First-principles data

At the r2SCAN+DMFT at 600 K with a fixed double counting, paramagnetic level, half-Heusler FeTiSb shows a DMFT bandgap Eg in the PM phase of 0.0 eV, an instantaneous local moment from dynamical mean-field theory of 1.873 Bohr magnetons and a local magnetic moment at long times in dynamical mean-field theory of 1.03 Bohr magnetons.

At the DFT (r2SCAN) level, Ca4In5Sn2 (P2/m) shows an indium 5s occupation number per atom of 1.4, a centroid of the occupied In 5s PDOS (EF = 0) of -5.21 eV, an indium 5p occupation number per atom of 2.4, a centroid of the occupied In 5p PDOS (EF = 0) of -2.22 eV, a tin 5s occupation number per atom of 1.6 and a centroid of the occupied Sn 5s PDOS (EF = 0) of -7.37 eV.

According to hybrid DFT (HSE06), K3Tl3SnO8 (R-3m) has a calculated band gap of 2.3 eV.

According to DFT (r2SCAN), Ce7Ir3 (P63mc) has an energy above the convex hull of 0.0 meV atom⁻¹, an atomisation energy per atom of 5.49 eV per atom and a crystal density of 9.68 g/cm^3.

At the r2SCAN+rVV10 level, Ti(0001) on NaF(001) (rock salt structure) shows a film–substrate separation of 2.47 Å.

According to r2SCAN+U+rVV10, VBr2 (P-3m1) (at 600 K) has an a-axis lattice thermal conductivity of 5.9 W/m-K, a κ_lat (b axis) of 5.9 W/m-K and a phonon thermal conductivity parallel to c of 0.60 W/m-K.

According to DFT (r2SCAN), CoIr3 (R-3m) has an average volume per atom of 14 Å3/atom.

According to r2SCAN+rVV10, Sc3CHS2 (R3m) has a shear modulus of 97 GPa and a Young's modulus of 232 GPa.

At the DFT (r2SCAN) level, VTiAs2 (P-3m1, No. 164) shows a bulk modulus K of 107 GPa.

According to DFT-PBEsol, GaNiY2 (Amm2, No. 38) has a shear modulus of 23 GPa and a Young's modulus of 62 GPa.

According to r2SCAN+rVV10, C6H6CdN10O2S (P-1, No. 2) has a hole effective mass at 5° from [110] of 4.7 m_e and a hole effective mass at 28° from [1−10] of 13 m_e.

According to DFT (r2SCAN), Co4VTi5 (P4/mmm, No. 123) has a shear modulus of 73.2 GPa, a Young's modulus of 188 GPa, a negative ratio of transverse to axial strain of 0.29, a crystal density of 6.37 g/cm^3, a hydrostatic bulk modulus of 146 GPa and a universal anisotropy index (5G_V/GR + KV/KR − 6) of 0.02.

According to DFT (r2SCAN), Au6Cu5Rh (Immm, No. 71) has a σ_abs/V for a small spherical nanoparticle in water at λ = 400–700 nm of 22 μm²/μm³ and a σ_abs/V for a small spherical nanoparticle in water at λ = 700–1350 nm of 3.6 μm²/μm³.

At the DFT-PBEsol level, ordered In0.5Ga0.5N (P-4m2, No. 115) ((100) in-plane biaxial strain of +1%) shows an elastic strain energy of 2.526 meV atom⁻¹ and a direction-averaged in-plane stress σip (positive for tension) of 3.094 GPa.

At the DFT (r2SCAN) level, Zn3AuPdRhZr3 (P-6, No. 174) shows a formation energy of -0.6 eV per atom.

At the r2SCAN+U level, nickel pyrovanadate (P21/c, No. 14) shows a hole mass 3° off the a-axis of 3.8 m_e, a b-axis hole mass mh,b of 7.8 m_e and a hole eff. mass (3° from ab-plane normal) of 25 m_e.

At the DFT (r2SCAN) level, Pt3RhV12 (Pmmm, No. 47) shows a DOS(EF) of 1.06 per eV per atom.

According to r2SCAN0, Bi2ZnSr2 (Cmc21, No. 36) has a calculated direct band gap of 1.161 eV.

At the TASK level, the (11-20) surface of Ca4Ag2InGa (R-3m) (13.0 Å film) shows an electron work function of 2.7 eV.

According to DFT (r2SCAN), MoNb5 (P-3m1, No. 164) has an electronic density of states near the Fermi level (within about 0.2 eV) of 1.209 states/eV per atom, a G_VRH of 23.72 GPa, a VRH Young's modulus of 68.28 GPa, an elastic modulus C11 of 215.3 GPa, an elastic modulus C12 of 167.9 GPa and an elastic modulus C13 of 180.3 GPa.

At the DFT (r2SCAN) level, Ga2TiZr2 (P4/mbm, No. 127) shows a mean Bader atomic volume of zirconium of 17.0 Å3, a mean Bader atomic volume of titanium of 15.5 Å3 and a mean Bader atomic volume of gallium of 22.8 Å3.

At the hybrid DFT (HSE06) level, SnCa2SrSe4 (P2/m, No. 10) shows a calculated minimum direct band gap of 2.40 eV, a calculated band gap in the presence of spin-orbit coupling of 2.27 eV and a calculated spin-orbit-corrected direct band-gap energy of 2.35 eV.

At the DFT (r2SCAN) level, 155Gd Mössbauer spectroscopy of ScGdGe (I4/mmm, No. 139) shows a δ(Gd) relative to the SmPd3 source of 0.45 mm/s, a Gd Mössbauer quadrupole coupling constant e²qQ of -2.01 mm/s, an electric field gradient Vzz at Gd of -4.56 ×10²¹ V/m² and a quadrupole asymmetry parameter for gadolinium of 0.00.

At the r2SCAN+rVV10 level, C12H13N3O3 (P-1) shows a hole effective mass along a of 2.3 m_e and a hole eff. mass (9° from ab-plane normal) of 33 m_e.